{"formula": "Mg2SeS", "sg": "P-4m2", "case": "(112) surface", "xc": "DFT-r2SCAN", "remark": "on (112), next to Mg and S", "barrier to splitting adsorbed H2 in r2SCAN [eV]": 1.31, "barrier to splitting gaseous H2 in r2SCAN [eV]": 1.169, "energy of H2's fragments side by side in r2SCAN [eV]": 1.14, "transition-state energy for splitting H2 in r2SCAN [eV]": 1.17}
{"formula": "Ba2MgGe2O7", "sg": "P-421m", "case": "(101) surface", "xc": "DFT-r2SCAN", "remark": "on (101), next to Mg and O", "barrier to splitting adsorbed H2 in r2SCAN [eV]": 0.31, "barrier to splitting gaseous H2 in r2SCAN [eV]": 0.136, "energy of H2's fragments side by side in r2SCAN [eV]": 0.09, "transition-state energy for splitting H2 in r2SCAN [eV]": 0.14}